Calculated properties

r2SCAN+rVV10 gives ordered Sn0.75Ge0.25Se [Pm, no. 6] a Ge–Se nearest-neighbor distance of 2.55 Å and a Sn–Se nearest-neighbor distance of 2.73 Å. r2SCAN shifted to the HSE06 gap gives SrHf4(AsO4)6 [R-3, no. 148] a zero-frequency electronic refractive index of 1.70, an ε∞ of 2.88, a n at 589 nm of 1.72, a birefringence in the long-wavelength limit of 0.011, a Δn(589 nm) of 0.011 and an Abbe number Vd of 51. r2SCAN + spin-orbit coupling predicts that CsTl2Zn2Cl7 (cesium thallium zinc chloride) [R32, no. 155] has a spin splitting of the valence band of 6 meV, a valence-band linear Rashba/Dresselhaus spin-splitting coefficient of 0.08 eV Å and a spin-orbit-induced spin splitting in the conduction band of 11 meV. r2SCAN+rVV10 predicts that Y6SbTe3Se2 [C2/m, no. 12] has a plasma energy ħω_p of 3.30 eV, a r.m.s. Fermi speed of 5.04 ×10⁵ m/s, a ρ·λ of 24.6 ×10⁻¹⁶ Ω m², a lowest plasma frequency ωp of 2.54 eV, an ωp,max of 3.68 eV and a ρ0λ along the best axis of 20.7 ×10⁻¹⁶ Ω m². r2SCAN predicts that Nb3Co [Pm-3n] has a mass density of 8.60 g/cm^3, a decomposition energy ΔEd (compound minus competing phases) of 58 meV/atom, an energy of cohesion of 6.02 eV per atom and a N(EF) of 0.64 per eV per atom. r2SCAN+U predicts that Sr3Fe2CmO8 [Amm2, no. 38] has an electron effective mass along b of 0.14 mₑ and an a-axis electron effective mass of 0.41 mₑ. r2SCAN predicts that Ti8C3N4 [I4/mmm] has an E_form of -1.51 eV per atom. r2SCAN gives monoclinic Y2O3 [C2/m] a binding energy Eb of the Frohlich hole polaron of 317 meV and a Fröhlich polaron binding energy Ep (electron) of 210 meV. r2SCAN+rVV10 gives B-Ta2O5 an elongation of the crystal's equilibrium form of 1.21, a flatness of the minimum-surface-energy crystal shape of 1, a dominant facet family's share of the equilibrium crystal shape (ECS) area of 29 %, an area-weighted mean surface energy from the Wulff construction of 1.33 J m⁻², a 5 nm particle formation energy of -3.004 eV per atom and an equilibrium crystal shape (ECS) sphericity Ψ of 0.92. PBEsol+DMFT at 600 K with a fixed double counting, paramagnetic predicts that Mn3C (manganese carbide) [Pnma, no. 62] has a charge gap of the paramagnetic DMFT solution of 0.0 eV, a DMFT mass enhancement of 3.48, a Sommerfeld coefficient γ per formula unit from DMFT of 46.7 mJ/(mol K²), a highest DMFT-calculated instantaneous local moment along the quantization axis of 2.69 μ_B and a DMFT local moment m_loc on long timescales of 1.84 μ_B. As measured, NaBa4Sb3O12 (Im-3m) has a density of 6.65 g/cm³ (cubic). r2SCAN gives NaBa4Sb3O12 [Im-3m, no. 229] an energy above the convex hull of 0.0 meV/atom, an energy of cohesion of 4.92 eV per atom, a mass density of 6.56 g/cm^3 and an E_form (SOC) of -2.364 eV per atom. r2SCAN predicts that the neutral point defect V_{F} in cubic SrF2 (F-rich conditions) has a defect formation energy without geometry optimisation of 6.95 eV and a change in total magnetization of 1 μ_B.